When InPt₂Sc (space group I-4m2) is calculated with AM05, the cell volume V (Z = 2) is 135.7 Å³.